G0W0 from r2SCAN predicts that BiSn2Sb4 in R-3m, No. 166 (start: r²SCAN) has a lifetime of electrons at 2 eV by G0W0 of 11.3 fs, an inelastic mean free path of electrons at 2 eV by G0W0 of 15.3 nm, a lifetime of holes at 2 eV by G0W0 of 7.2 fs, an inelastic mean free path of holes at 2 eV by G0W0 of 7.6 nm and an inelastic mean free path of electrons at 5 eV by G0W0 of 2.6 nm.
G0W0 from r2SCAN predicts that Ag2LiSb in Fm-3m, No. 225 has a lifetime of electrons at 2 eV by G0W0 of 11.4 fs, an inelastic mean free path of electrons at 2 eV by G0W0 of 9.0 nm, an inelastic mean free path of electrons at 5 eV by G0W0 of 3.3 nm, a lifetime of holes at 2 eV by G0W0 of 10.7 fs and an inelastic mean free path of holes at 2 eV by G0W0 of 10.0 nm.